DFT results

r2SCAN meta-GGA run on monoclinic Ni₈Ge₇Si [Pm] finished: total spin moment per formula unit = 0.00 μB
r2SCAN meta-GGA run on triclinic Na₃EuTi₂Nb₂O₁₂ [P1] finished: total spin moment per formula unit = 6.0 μB
r2SCAN meta-GGA run on tetragonal intermetallic IrCo₂Pt₂ [P4/n] (remark: doubtful: two programs disagree under PBEsol; another spin order may be lower) finished: total spin moment per formula unit = 5.46 μB
r2SCAN meta-GGA run on cubic intermetallic Mg₃Ga [Pm3̄m] finished: total spin moment per formula unit = 0.00 μB
r2SCAN meta-GGA run on tetragonal niobium nickel silicide (NbNiSi₂) [P4/nmm] (remark: other calculations of this phase find no net moment) finished: total spin moment per formula unit = 0.58 μB
r2SCAN+U run on CsCr2F6 [I41/amd] finished: total spin moment per formula unit = 7.00 μB
r2SCAN+D4 run on monoclinic HSF [P2₁] finished: total spin moment per formula unit = 0.00 μB
r2SCAN+rVV10 run on cubic intermetallic BaLaTl₂ [Fm3̄m] finished: total spin moment per formula unit = 0.00 μB
r2SCAN meta-GGA run on orthorhombic intermetallic Sr₂Ag₅Ga₅ [Pmmm] finished: total spin moment per formula unit = 0.00 μB
r2SCAN+U+rVV10 run on KFeCl4 [P1] finished: total spin moment per formula unit = 0.00 μB
r2SCAN+rVV10 run on trigonal gallium chromium telluride (Ga₂CrTe₄) [P3̄m1] (remark: the magnetic order is undecided) finished: total spin moment per formula unit = 3.74 μB
r2SCAN+U+rVV10 run on orthorhombic silver molybdenum bromide (Ag₃MoBr₈) [C222] finished: total spin moment per formula unit = 1.48 μB